Computed values

With GGA-PBEsol, we obtain for C1 Ge1 Si14 (P$\bar{4}$m2) a conventional cell volume (16 atoms) of 298.5 Å³.